DFT results

According to r2SCAN+rVV10, the Immm CsS (101)/F-43m InP (110) interface has a work of separation W_sep of 0.523 J/m^2, a shortest distance across the interface of 2.65 Å and an interface dipole of -3.64 eV.

According to r2SCAN+rVV10, the P6₃/mmc MoS₂ (0001)/Pbam Bi₂Al₄O₉ (100) interface, lattice match 2 has a work of separation W_sep of 0.146 J/m^2, a shortest distance across the interface of 3.48 Å and an interface dipole of 0.264 eV.

At the r2SCAN+rVV10 level, the Im-3m Ta (110)/Im-3m Na (110) interface, lattice match 2 shows a work of separation W_sep of 1.44 J/m^2, a shortest distance across the interface of 3.07 Å and a contact potential difference of 1.99 eV.

At the r2SCAN+rVV10 level, Pm-3m Pd3Sn(100) on I41/amd ScPO4(110) (remark: this method failed a lab check: work of separation) shows a work of separation W_sep of 0.73 J/m^2.

According to r2SCAN+rVV10, the Fm-3m RaF₂ (111)/I4₁22 CdAs₂ (100) interface has a work of separation W_sep of 0.25 J/m^2, a shortest distance across the interface of 2.16 Å and an interface dipole of 0.60 eV.

According to r2SCAN+rVV10, Pm-3m ThTe(100) on Pmn21 Cu3AsS4(010) (remark: this method failed a lab check: work of separation) has a work of separation W_sep of 4.29 J/m^2.

According to r2SCAN+rVV10, the P6₃/mmc TaS₂ (0001)/P6₃/mmc PtSb (10-10) interface has a work of separation W_sep of 0.527 J/m^2, a shortest distance across the interface of 2.83 Å and a contact potential difference of 1.42 eV.

According to r2SCAN+rVV10, Pm-3m HfRu(110) on P-6m2 GaSe(0001) (remark: this method failed a lab check: work of separation) has a work of separation W_sep of 1.08 J/m^2.